Calculated properties

| Crystal | Space group | Method | Result |
|---|---|---|---|
| HoPt3 | Pm-3m | DFT (PBEsol) | volume of the conventional unit cell 66.24 Å³; number of atoms in the cell 4 |
| Mn3Si2Te6 | P-31c | r2SCAN meta-GGA | unit-cell volume 617.3 Å³; number of atoms in the cell 22 |
| Zr3O4SeS | P4mm | r2SCAN+D4 | unit cell volume 251.1 Å³; number of formula units Z 2; volume per atom 13.95 Å³ |
| Co3Ni3Cu | Cm | EAM (force field) | unit cell volume (Z = 2) 155.8 Å³ |
| LaZnGa | P4/nmm | revTPSS | cell volume V (6 atoms) 134.7 Å³ |
| rock-salt AgF | Fm-3m | AM05 | conventional cell volume (Z = 4) 118.7 Å³; volume per atom 14.83 Å³ |
| V8NiPd | Cmmm | PET-OMat-S (machine-learned potential) | cell volume (20 atoms) 268.7 Å³; volume per atom 13.44 Å³ |
| In4AlGaP4Sb2 | P1 | r2SCAN meta-GGA | unit cell volume (12 atoms) 318.4 Å³ |